Within r2SCAN with HSE06 band edges, Br on Se's site in CuAuSe4 (space group P21/m) (site 2e at 0.65 0.25 0.07, in the growth that favours it most) (remark: further charges may be stable) is found to have a charge-state +1 formation energy (EF at the VB maximum) of 1.02 eV and a charge-state 0 formation energy (EF at the VB maximum) of 1.49 eV.
The Li interstitial (Li_i) in monoclinic SI2O6 (space group C2/c) (in equilibrium with the host's decomposition products) was studied in r2SCAN+rVV10 with HSE06 band edges (remark: further charges may be stable), where its charge-state +1 formation energy (EF at the VB maximum) equals -0.14 eV and its charge-state 0 formation energy (EF at the VB maximum) equals 1.94 eV.
S-site O (O_S) in skutterudite Co2Ge3S3 (Wyckoff site 18f, x = 0.05, y = 0.45, z = 0.1, optimal growth conditions for forming this defect) was studied in r2SCAN with HSE06 band edges (remark: further charges may be stable), where its charge-state +1 formation energy (EF at the VB maximum) equals 1.82 eV, its charge-state 0 formation energy (EF at the VB maximum) equals 1.43 eV and its charge-state -2 formation energy (EF at the VB maximum) equals 3.88 eV.
Within r2SCAN with HSE06 band edges, Sr-site La (La_Sr) in monoclinic SrZn2(AsO4)2 (space group P21/c) (growth conditions most conducive to defect formation) is found to have a charge-state +1 formation energy (EF at the VB maximum) of -2.51 eV and a charge-state -1 formation energy (EF at the VB maximum) of 5.70 eV.
Within r2SCAN with HSE06 band edges, a Li monovacancy (V_Li) in hexagonal LiMg4Os2H13 (space group P63/mmc) (in equilibrium with the host's decomposition products) (remark: further charges may be stable) is found to have a charge-state +1 formation energy (EF at the VB maximum) of -0.07 eV and a charge-state -1 formation energy (EF at the VB maximum) of 3.85 eV.
Within r2SCAN with HSE06 band edges, Ga-site Mg (Mg_Ga) in rhombohedral GaF3 (space group R-3c) (growth conditions most conducive to defect formation) (remark: further charges may be stable) is found to have a charge-state +1 formation energy (EF at the VB maximum) of 1.87 eV and a charge-state -1 formation energy (EF at the VB maximum) of 4.00 eV.
Al on Zn's site in Dy2ZnS4 (space group Pnma) (in the growth that favours it most) was studied in r2SCAN with HSE06 band edges (remark: further charges may be stable), where its charge-state +1 formation energy (EF at the VB maximum) equals -2.38 eV and its charge-state -1 formation energy (EF at the VB maximum) equals 4.37 eV.
Within r2SCAN with HSE06 band edges, P on S's site in BiRhS (space group P213) (in the growth that favours it most) is found to have a charge-state 0 formation energy (EF at the VB maximum) of 1.47 eV and a charge-state -1 formation energy (EF at the VB maximum) of 1.47 eV.
Within r2SCAN+rVV10 with HSE06 band edges, Ni-site vanadium in O1-NiO2 (space group P-3m1) (in equilibrium with the host's decomposition products) (remark: further charges may be stable) is found to have a charge-state +1 formation energy (EF at the VB maximum) of 0.22 eV and a charge-state 0 formation energy (EF at the VB maximum) of 1.83 eV.
O-site N (N_O) in triclinic Y4Zr3O12 (space group P-1) (2i site at (0.17, 0.43, 0.57), under the growth conditions most favorable for the defect) was studied in r2SCAN with HSE06 band edges, where its charge-state +3 formation energy (EF at the VB maximum) equals -3.41 eV, its charge-state +2 formation energy (EF at the VB maximum) equals -1.99 eV, its charge-state 0 formation energy (EF at the VB maximum) equals 2.28 eV and its charge-state -1 formation energy (EF at the VB maximum) equals 4.32 eV.
Within r2SCAN with HSE06 band edges, a native Th interstitial (Th_i) in rhombohedral ThNF (space group R-3m) (growth conditions most conducive to defect formation) (remark: further charges may be stable) is found to have a charge-state +4 formation energy (EF at the VB maximum) of -1.27 eV, a charge-state +3 formation energy (EF at the VB maximum) of 0.17 eV, a charge-state +2 formation energy (EF at the VB maximum) of 1.64 eV, a charge-state +1 formation energy (EF at the VB maximum) of 3.87 eV and a charge-state 0 formation energy (EF at the VB maximum) of 6.29 eV.
Within r2SCAN+rVV10 with HSE06 band edges, S on Cd's site in wurtzite CdS (space group P63mc) (in the growth that favours it most) is found to have a charge-state +3 formation energy (EF at the VB maximum) of 1.58 eV, a charge-state +2 formation energy (EF at the VB maximum) of 1.27 eV, a charge-state +1 formation energy (EF at the VB maximum) of 1.38 eV, a charge-state 0 formation energy (EF at the VB maximum) of 2.06 eV, a charge-state -1 formation energy (EF at the VB maximum) of 3.88 eV and a charge-state -2 formation energy (EF at the VB maximum) of 5.74 eV.
Within r2SCAN with HSE06 band edges, N-site S (S_N) in orthorhombic Ge2ON2 (space group Cmc21) (in equilibrium with the host's decomposition products) is found to have a charge-state +1 formation energy (EF at the VB maximum) of -0.83 eV and a charge-state -1 formation energy (EF at the VB maximum) of 6.42 eV.
A native Cs interstitial (Cs_i) in monoclinic Cs2I4O11 (space group P21/c) (in equilibrium with the host's decomposition products) was studied in r2SCAN with HSE06 band edges (remark: further charges may be stable), where its charge-state +1 formation energy (EF at the VB maximum) equals 0.61 eV.
Na-site Cr (Cr_Na) in orthorhombic RbNa2BO3 (space group Pmmn) (growth conditions most conducive to defect formation) was studied in r2SCAN with HSE06 band edges, where its charge-state +3 formation energy (EF at the VB maximum) equals -2.45 eV, its charge-state +2 formation energy (EF at the VB maximum) equals -2.83 eV, its charge-state +1 formation energy (EF at the VB maximum) equals -1.28 eV, its charge-state 0 formation energy (EF at the VB maximum) equals 2.55 eV and its charge-state -1 formation energy (EF at the VB maximum) equals 7.82 eV.
Al on In's site in InAlO3 (space group P63/mmc) (in the growth that favours it most) was studied in r2SCAN with HSE06 band edges, where its charge-state 0 formation energy (EF at the VB maximum) equals 0.37 eV.
S-site F (F_S) in tetragonal LiTlS (space group P4/nmm) (growth conditions most conducive to defect formation) was studied in r2SCAN+rVV10 with HSE06 band edges, where its charge-state +1 formation energy (EF at the VB maximum) equals -0.55 eV and its charge-state 0 formation energy (EF at the VB maximum) equals 0.95 eV.
Na on Sr's site in LiSr2(CN2)Br3 (space group Fd-3m) (in the growth that favours it most) was studied in r2SCAN with HSE06 band edges (remark: further charges may be stable), where its charge-state 0 formation energy (EF at the VB maximum) equals 2.80 eV and its charge-state -1 formation energy (EF at the VB maximum) equals 4.08 eV.
The H interstitial (H_i) in monoclinic Li2SnSe3 (space group Cc) (growth conditions most conducive to defect formation) was studied in r2SCAN+rVV10 with HSE06 band edges, where its charge-state +1 formation energy (EF at the VB maximum) equals 0.06 eV and its charge-state -1 formation energy (EF at the VB maximum) equals 3.32 eV.
N-site O (O_N) in wurtzite InN (in equilibrium with the host's decomposition products) was studied in r2SCAN with HSE06 band edges (remark: further charges may be stable; Its formation energy is below zero at every Fermi level, so either the crystal takes up this defect in bulk, or a competing phase that would limit it isn't listed), where its charge-state +1 formation energy (EF at the VB maximum) equals -1.36 eV and its charge-state 0 formation energy (EF at the VB maximum) equals -0.69 eV.
Within r2SCAN with HSE06 band edges, Ca-site Mn (Mn_Ca) in cuspidine (Ca4Si2O7F2) (site 4e, (x, y, z) = (0.03, 0.08, 0.32), μ limit with the lowest defect E_form) is found to have a charge-state +2 formation energy (EF at the VB maximum) of -3.30 eV, a charge-state +1 formation energy (EF at the VB maximum) of -2.19 eV, a charge-state -1 formation energy (EF at the VB maximum) of 6.87 eV and a charge-state -2 formation energy (EF at the VB maximum) of 13.59 eV.
A Te monovacancy (V_Te) in monoclinic AgGaTeSe (space group Cc) (growth conditions most conducive to defect formation) was studied in r2SCAN+rVV10 with HSE06 band edges, where its charge-state +2 formation energy (EF at the VB maximum) equals 1.61 eV, its charge-state +1 formation energy (EF at the VB maximum) equals 2.39 eV, its charge-state 0 formation energy (EF at the VB maximum) equals 1.95 eV, its charge-state -1 formation energy (EF at the VB maximum) equals 2.79 eV, its charge-state -2 formation energy (EF at the VB maximum) equals 3.81 eV and its charge-state -3 formation energy (EF at the VB maximum) equals 5.82 eV.
Within r2SCAN+rVV10 with HSE06 band edges, interstitial Rb in Rb2Hg3S4 (space group Ibam) (in the growth that favours it most) (remark: further charges may be stable) is found to have a charge-state +1 formation energy (EF at the VB maximum) of 0.61 eV.
S-site Cl (Cl_S) in monoclinic Rb2GeS3 (space group C2/m) (4i site at (0.39, 0, 0.59), under the growth conditions most favorable for the defect) was studied in r2SCAN+rVV10 with HSE06 band edges, where its charge-state +1 formation energy (EF at the VB maximum) equals -0.71 eV, its charge-state 0 formation energy (EF at the VB maximum) equals 1.37 eV and its charge-state -1 formation energy (EF at the VB maximum) equals 3.55 eV.